{"compound": "ScAlO3 (scandium aluminate)", "space_group": "R3m", "method": "r2SCAN", "volume of the conventional unit cell (hexagonal axes) [Å³]": 155.5, "number of formula units Z": 3}
{"compound": "AuTlO2", "space_group": "R-3m", "method": "PBE", "unit cell volume (hexagonal axes) [Å³]": 180.1, "number of atoms in the cell": 12}
{"compound": "Zn6N", "space_group": "P-31m", "method": "MACE-MPA-0 (machine-learned potential)", "cell volume V [Å³]": 98.60, "number of formula units Z": 1}
{"compound": "zinc-blende titanium carbide", "method": "MS-B86bl", "volume of the conventional unit cell (Z = 4) [Å³]": 106.5}
{"compound": "Ca4Al6WO16", "space_group": "I-43m", "method": "RPBE", "cell volume V [Å³]": 869.4, "number of formula units Z": 2, "volume per atom [Å³]": 16.10}
{"compound": "WMoCl6", "space_group": "P-31m", "method": "r²SCAN+U+rVV10", "cell volume [Å³]": 203.0, "number of atoms in the cell": 8}
{"compound": "Mg2TiPb", "space_group": "C2/m", "method": "HSE06", "unit-cell volume [Å³]": 163.2, "number of atoms in the cell": 8}
{"compound": "PbSrHfTiO6", "space_group": "Pmm2", "method": "SevenNet-l3i5 (machine-learned potential)", "unit-cell volume (Z = 1) [Å³]": 136.4, "volume per atom [Å³]": 13.64}